Q: What does r²SCAN give for ScCoGa₂Al₁₁ [P4mm] (spin-orbit: if heavy)?
A: The phonon-limited resistivity at 300 K along the best direction in r2SCAN, with any correction for spin-orbit coupling is 6.46 μΩ cm, the ratio of the highest to the lowest resistivity by direction in r2SCAN, with any correction for spin-orbit coupling is 4.81, the phonon-limited resistivity at 77 K by Ziman's formula in r2SCAN, with any correction for spin-orbit coupling is 1.01 μΩ cm, the rise of the phonon-limited resistivity with temperature at 300 K in r2SCAN, with any correction for spin-orbit coupling is 0.387 % per K, the Drude lifetime of the electrons at 300 K in r2SCAN, with any correction for spin-orbit coupling is 15.3 fs and the plasma energy in r2SCAN, with any correction for spin-orbit coupling is 6.04 eV.